Simulation summary

| Compound | Symmetry | Theory | Volume per atom [A^3/atom] |
|---|---|---|---|
| intermetallic MoPd6Pt2 | C2/m | DFT (r2SCAN) | 14.9 |